AuAlTe₂ in #122 by HSE06 with spin-orbit coupling where it matters, at 300 K -> m*_DOS,e (HSE06) 0.09 m_e
LiLuZn2Te4 in R3m by HSE06 with spin-orbit coupling where it matters, at 300 K -> m*_DOS,e (HSE06) 1.56 m_e
PtGeTe in #198, carriers: electrons by HSE06 with spin-orbit coupling where it matters, at 300 K -> m*_DOS,e (HSE06) 1.38 m_e
Sr₅Ga₆O₁₄ in #14 by HSE06 with spin-orbit coupling where it matters, at 300 K -> m*_DOS,e (HSE06) 0.37 m_e